Calculated properties

Na₂C₃O₂ (C2/c, No. 15) by r2SCAN meta-GGA => electron Frohlich coupling 6.84, mean longitudinal polar phonon 44 meV
Na₃MoO₃F₃ (R3, No. 146) by r2SCAN meta-GGA => electron Frohlich coupling 7.32, hole Frohlich coupling 15.4, mean longitudinal polar phonon 52 meV
Sn(SCN)₂ (P-1, No. 2) by r2SCAN+rVV10 and r2SCAN => electron Frohlich coupling 4.53, electron polaron binding 105 meV, hole Frohlich coupling 3.65, hole polaron binding 84 meV, mean longitudinal polar phonon 22 meV
Sn₃F₈ (P2₁/c, No. 14) by r2SCAN+rVV10 and r2SCAN => electron Frohlich coupling 4.55, electron polaron binding 184 meV, electron polaron mass 2.5 m_e, hole Frohlich coupling 8.80, mean longitudinal polar phonon 38 meV
SrYAgSe₂S (Cmcm, No. 63) by r2SCAN meta-GGA => electron Frohlich coupling 1.81, electron polaron binding 48 meV, electron polaron mass 0.91 m_e, hole Frohlich coupling 1.77, hole polaron binding 47 meV, hole polaron mass 0.83 m_e
Bi₂TeS₂ (R-3m, No. 166) by r2SCAN+rVV10 and r2SCAN => electron Frohlich coupling 0.585, electron polaron binding 13 meV, electron polaron mass 0.21 m_e, hole Frohlich coupling 1.35, hole polaron binding 30 meV, hole polaron mass 1.3 m_e
SnP₂O₇ (P-1, No. 2) by r2SCAN meta-GGA => electron Frohlich coupling 2.51, electron polaron binding 191 meV, electron polaron mass 1.1 m_e, mean longitudinal polar phonon 74 meV
ZnGaON (Pca2₁, No. 29) by r2SCAN meta-GGA => electron Frohlich coupling 0.613, electron polaron binding 47 meV, electron polaron mass 0.21 m_e, hole Frohlich coupling 1.51, hole polaron binding 117 meV, mean longitudinal polar phonon 76 meV
ordered In₀.₂₅Ga₀.₇₅N (P3m1, No. 156) by r2SCAN meta-GGA => electron Frohlich coupling 0.349, electron polaron binding 29 meV, electron polaron mass 0.15 m_e, hole Frohlich coupling 1.12, hole polaron binding 95 meV, hole polaron mass 2.2 m_e
BiCdSe₂I (C2/m, No. 12) by r2SCAN+rVV10 and r2SCAN => electron Frohlich coupling 1.28, electron polaron binding 21 meV, electron polaron mass 0.37 m_e, hole Frohlich coupling 2.01, hole polaron binding 33 meV, hole polaron mass 1.2 m_e
1T-ZrS₂ (P-3m1, No. 164) by r2SCAN+rVV10 and r2SCAN => electron Frohlich coupling 1.48, electron polaron binding 57 meV, electron polaron mass 0.97 m_e, hole Frohlich coupling 1.74, hole polaron binding 71 meV, mean longitudinal polar phonon 39 meV
CoAuS2 (R-3m) by r2SCAN meta-GGA => electron Frohlich coupling 0.013, electron polaron binding 0.30 meV, electron polaron mass 0.52 m_e, hole Frohlich coupling 0.018, hole polaron binding 0.41 meV, hole polaron mass 1.1 m_e
SrAg₂GeSe₂S₂ (C2, No. 5) by r2SCAN meta-GGA => electron Frohlich coupling 1.13, electron polaron binding 21 meV, electron polaron mass 0.29 m_e, hole Frohlich coupling 1.45, hole polaron binding 28 meV, hole polaron mass 0.52 m_e
K₂ZnSb(SH)S₃ (P-1, No. 2) by r2SCAN meta-GGA => electron Frohlich coupling 2.50, electron polaron binding 69 meV, electron polaron mass 1.3 m_e, hole Frohlich coupling 3.81, hole polaron binding 107 meV, hole polaron mass 5.1 m_e
ZnBeGe₂N₄ (I-4, No. 82) by r2SCAN meta-GGA => electron Frohlich coupling 0.532, electron polaron binding 52 meV, electron polaron mass 0.29 m_e, hole Frohlich coupling 1.02, hole polaron binding 99 meV
Na₃BiO₄ (P2/c, No. 13) by r2SCAN meta-GGA => electron Frohlich coupling 1.99, electron polaron binding 103 meV, electron polaron mass 0.61 m_e, mean longitudinal polar phonon 51 meV
K₅Pr₄Si₄O₁₆F (I-4, No. 82) by r2SCAN meta-GGA => electron Frohlich coupling 3.20, electron polaron binding 182 meV, mean longitudinal polar phonon 54 meV
ZrGeTe3Se (Cmc21) by r2SCAN+rVV10 and r2SCAN => electron Frohlich coupling 0.332, electron polaron binding 6.3 meV, electron polaron mass 0.50 m_e, hole Frohlich coupling 0.366, hole polaron binding 7.0 meV, hole polaron mass 0.56 m_e
NaTlF₄ (P3₁21, No. 152) by r2SCAN meta-GGA => electron Frohlich coupling 3.62, electron polaron binding 163 meV, electron polaron mass 1.3 m_e, mean longitudinal polar phonon 43 meV
La₄NS₃Cl₃ (P6₃mc, No. 186) by r2SCAN meta-GGA => electron Frohlich coupling 4.96, electron polaron binding 203 meV, hole Frohlich coupling 3.24, hole polaron binding 128 meV, mean longitudinal polar phonon 38 meV
Zn2In2O5 (R3m) by r2SCAN meta-GGA => electron Frohlich coupling 1.09, electron polaron binding 60 meV, electron polaron mass 0.24 m_e, hole Frohlich coupling 4.55, hole polaron binding 257 meV, mean longitudinal polar phonon 54 meV
RbScS₂ (R-3m, No. 166) by r2SCAN meta-GGA => electron Frohlich coupling 1.93, electron polaron binding 79 meV, electron polaron mass 1.1 m_e, hole Frohlich coupling 1.94, hole polaron binding 78 meV, hole polaron mass 1.1 m_e
BaAg2O2 (I41/amd) by r2SCAN meta-GGA => electron Frohlich coupling 3.32, electron polaron binding 93 meV, hole Frohlich coupling 3.02, hole polaron binding 88 meV, hole polaron mass 2.6 m_e, mean longitudinal polar phonon 27 meV
CuSc₅Se₈ (F-43m, No. 216) by r2SCAN meta-GGA => electron Frohlich coupling 0.942, electron polaron binding 32 meV, electron polaron mass 0.77 m_e, hole Frohlich coupling 1.46, hole polaron binding 50 meV, hole polaron mass 2.5 m_e